DFT results

Task: estimate the r2SCAN result for In5CoLa [P4/mmm, #123].
Answer: specific heat at 300 K 0.230 J/(g K) and electrons part of heat capacity 2.1 J/(mol K)

Task: estimate the r2SCAN result for beta-Ta [P42/mnm].
Answer: specific heat at 300 K 0.137 J/(g K) and electrons part of heat capacity 0.5 J/(mol K)

Task: estimate the r2SCAN result for LaCu2In [Fm-3m].
Answer: specific heat at 300 K 0.273 J/(g K) and electrons part of heat capacity 1.2 J/(mol K)

Task: estimate the r2SCAN result for Hf2ZrN2 [R-3m].
Answer: specific heat at 300 K 0.223 J/(g K) and electrons part of heat capacity 1.0 J/(mol K)